alpha-Si$_{3}$N$_{4}$, silicon vacancy (V$_{\mathrm{Si}}$), 6c site (0.08, 0.51, 0) by r²SCAN with HSE06 band edges (remark: further charges may be stable) => zero phonon line (hole capture at charge -3) 3.57 eV, relaxation energy (hole capture at charge -3) 1.81 eV, mean phonon energy (hole capture at charge -3) 28 meV, lower bound on the Huang Rhys factor (hole capture at charge -3) 63.8, classical barrier to nonradiative capture (hole capture at charge -3) 0.43 eV, emission peak if radiative (hole capture at charge -3) 1.76 eV
SnBi$_{12}$O$_{20}$ (space group No. 197), lead dopant on a bismuth site (Pb$_{\mathrm{Bi}}$) by r²SCAN with HSE06 band edges => zero phonon line (electron capture at charge 0) 2.63 eV, relaxation energy (electron capture at charge 0) 0.83 eV, mean phonon energy (electron capture at charge 0) 47 meV, lower bound on the Huang Rhys factor (electron capture at charge 0) 17.6, classical barrier to nonradiative capture (electron capture at charge 0) 0.97 eV, emission peak if radiative (electron capture at charge 0) 1.80 eV